[r2SCAN meta-GGA] ScMnGa in Imma: ΔE_hull = 35 meV per atom, E_coh per atom = 3.82 eV per atom, N(EF) = 0.66 per eV per atom, Sommerfeld constant without mass enhancement = 4.68 mJ/(mol K²), density ρ = 5.48 g/cm3
[DFT (PBEsol)] tetragonal Ir₃Ge in I4/mcm, tetragonal: minimum optical phonon frequency ω_min at the Γ point (imaginary modes negative) = 75.12 cm⁻¹, orientation-averaged linear thermal expansion coefficient αL(300 K) = 7.092 ×10⁻⁶ K⁻¹, Grüneisen γ(300 K) = 2.364, heat capacity at 300 K under constant pressure = 97.88 J/(mol K), entropy at 298.15 K = 140.68 J/(mol K)
[r²SCAN+rVV10] amorphous B₀.₆₇Si₀.₃₃O₀.₆₇N₀.₆₇ (remark: a learned potential made the glass): phonon entropy at 300 K = 1.27 k_B per atom, phonon zero-point energy = 128 meV per atom
[r²SCAN+U] rhombohedral Zn₂FeAl₃O₈ in R3̄m, rhombohedral: constant-volume heat capacity at 50 K = 17 J/(mol K), constant-volume heat capacity at 100 K = 69 J/(mol K), constant-volume heat capacity at 200 K = 176 J/(mol K), constant-volume heat capacity at 298 K = 245 J/(mol K), constant-volume heat capacity at 600 K = 316 J/(mol K), constant-volume heat capacity at 1000 K = 337 J/(mol K)
[r2SCAN meta-GGA] CaAu2Zn2 in P4/nmm: ΔE_hull = 24 meV per atom, E_coh per atom = 2.90 eV per atom, N(EF) = 0.36 per eV per atom, Sommerfeld constant without mass enhancement = 4.30 mJ/(mol K²), density ρ = 9.38 g/cm3, formation energy with SOC = -0.536 eV per atom
[PBEsol+DMFT] La3IrNi2Pb3 in P-62m, -1.5% biaxial strain in the (0001) plane: γel = 12.168 mJ/(mol K²)
[PBEsol+DMFT] cubic NbFe₃ in Pm3̄m, cubic, lattice parameters set to VFe₃ values: γel = 26.364 mJ/(mol K²)
[r²SCAN+rVV10] amorphous Sb23Se39Te38 (remark: a learned potential made the glass): phonon entropy at 300 K = 5.80 k_B per atom, phonon zero-point energy = 19.2 meV per atom
[r2SCAN meta-GGA] monoclinic ScZr₅N₄ in C2/m, monoclinic: ΔE_hull = 66 meV per atom, E_coh per atom = 6.77 eV per atom, N(EF) = 0.39 per eV per atom, Sommerfeld constant without mass enhancement = 9.3 mJ/(mol K²), density ρ = 6.38 g/cm3
[r2SCAN meta-GGA] Ba4AgAu in P4/mmm: ΔE_hull = 53 meV per atom, E_coh per atom = 2.73 eV per atom, N(EF) = 0.88 per eV per atom, Sommerfeld constant without mass enhancement = 12.42 mJ/(mol K²), density ρ = 5.48 g/cm3, formation energy with SOC = -0.332 eV per atom
[r²SCAN+rVV10] orthorhombic KP in P2₁2₁2₁, orthorhombic: phonon entropy Sph(50 K) = 8.6 J/(mol K), phonon entropy Sph(100 K) = 24.8 J/(mol K), phonon entropy Sph(200 K) = 50.8 J/(mol K), phonon entropy Sph(298 K) = 68.6 J/(mol K), phonon entropy Sph(600 K) = 102.0 J/(mol K), phonon entropy Sph(1000 K) = 127.2 J/(mol K)
[r2SCAN meta-GGA] hexagonal Na₃Pd₃In₂ in P6̄2m, hexagonal: ΔE_hull = 28 meV per atom, E_coh per atom = 2.91 eV per atom, N(EF) = 0.39 per eV per atom, Sommerfeld constant without mass enhancement = 7.44 mJ/(mol K²), density ρ = 6.49 g/cm3
[r²SCAN+rVV10] rhombohedral CsReCl₆ in R3̄, rhombohedral: ΔE_hull = 6 meV per atom, E_coh per atom = 3.40 eV per atom, N(EF) = 0.48 per eV per atom, Sommerfeld constant without mass enhancement = 9.04 mJ/(mol K²), density ρ = 4.09 g/cm3, formation energy with SOC = -1.312 eV per atom
[r2SCAN meta-GGA] orthorhombic Y₇Rh₂Pd₂ in Imm2, orthorhombic: ΔE_hull = 49 meV per atom, E_coh per atom = 5.02 eV per atom, N(EF) = 0.79 per eV per atom, Sommerfeld constant without mass enhancement = 20.5 mJ/(mol K²), density ρ = 6.28 g/cm3
[r²SCAN, harmonic] cubic BaHg in Pm3̄m, cubic: upper bound over lower bound of the lowest forbidden phonon frequency range (DFT-r2SCAN, 1 if there is none) = 1, phonon zero-point energy computed with the r2SCAN functional = 10.1 meV per atom, DFT (r2SCAN) vibrational entropy at T = 298 K = 120.0 J/(mol K)
[r2SCAN meta-GGA] trigonal CsIrV₂O₈ in P3̄, trigonal: ΔE_hull = 54 meV per atom, E_coh per atom = 5.31 eV per atom, N(EF) = 0.14 per eV per atom, Sommerfeld constant without mass enhancement = 3.8 mJ/(mol K²), density ρ = 4.37 g/cm3, formation energy with SOC = -2.006 eV per atom
[r²SCAN+U, harmonic, at constant volume] Cr3O5 in C2/c: phonon heat capacity at 298 K in the harmonic approximation (r2SCAN+U) = 141.6 J/(mol K)
[r2SCAN meta-GGA] tetragonal CaIr₄In₂Sn₄ in I4̄2m, tetragonal: ΔE_hull = 0.0 meV per atom, E_coh per atom = 4.87 eV per atom, N(EF) = 0.06 per eV per atom, Sommerfeld constant without mass enhancement = 1.5 mJ/(mol K²), density ρ = 10.63 g/cm3, formation energy with SOC = -0.455 eV per atom
[r2SCAN meta-GGA] tetragonal W₂IrRh in P4/mmm, tetragonal: minimum optical phonon frequency ω_min at the Γ point (imaginary modes negative) = 113.2 cm⁻¹, orientation-averaged linear thermal expansion coefficient αL(300 K) = 6.257 ×10⁻⁶ K⁻¹, linear thermal expansion coefficient perpendicular to the c axis at 300 K = 5.164 ×10⁻⁶ K⁻¹, linear thermal expansion coefficient parallel to the c axis at 300 K = 8.443 ×10⁻⁶ K⁻¹, Grüneisen γ(300 K) = 2.345, heat capacity at 300 K under constant pressure = 97.84 J/(mol K)
[r²SCAN+rVV10] 2H-NbS2 in P63/mmc: constant-volume heat capacity at 50 K = 9.9 J/(mol K), constant-volume heat capacity at 100 K = 30.6 J/(mol K), constant-volume heat capacity at 200 K = 56.4 J/(mol K), constant-volume heat capacity at 298 K = 65.4 J/(mol K), constant-volume heat capacity at 600 K = 72.3 J/(mol K), constant-volume heat capacity at 1000 K = 73.8 J/(mol K)
[r2SCAN meta-GGA] Sr3SSe2 in P-3m1: entropy at 298.15 K = 229.98 J/(mol K)
[r2SCAN meta-GGA] cubic ZrFeCoSn in F4̄3m, cubic: ΔE_hull = 169 meV per atom, E_coh per atom = 4.82 eV per atom, N(EF) = 0.34 per eV per atom, Sommerfeld constant without mass enhancement = 3.20 mJ/(mol K²), density ρ = 8.63 g/cm3, formation energy with SOC = -0.238 eV per atom
[r²SCAN+U] rhombohedral CuCrF₆ in R3̄, rhombohedral: phonon entropy Sph(50 K) = 7.2 J/(mol K), phonon entropy Sph(100 K) = 34.4 J/(mol K), phonon entropy Sph(200 K) = 102.4 J/(mol K), phonon entropy Sph(298 K) = 160.8 J/(mol K), phonon entropy Sph(600 K) = 284.8 J/(mol K), phonon entropy Sph(1000 K) = 383.2 J/(mol K)
[r2SCAN meta-GGA] orthorhombic Ta₆VW₅ in Immm, orthorhombic: ΔE_hull = 21 meV per atom, E_coh per atom = 7.78 eV per atom, N(EF) = 0.66 per eV per atom, Sommerfeld constant without mass enhancement = 18.6 mJ/(mol K²), density ρ = 17.01 g/cm3, formation energy with SOC = -0.090 eV per atom